Simulation summary

Q: What does DFT (r2SCAN) give for tetragonal Sc6InGa (space group #123)?
A: The reflectance dip wavelength is 460 nm and the reflectivity at the dip wavelength is 36 %.

Q: What does DFT (r2SCAN) give for CaZn3Al (space group I4mm)?
A: The reflectance dip wavelength is 420 nm and the reflectivity at the dip wavelength is 46 %.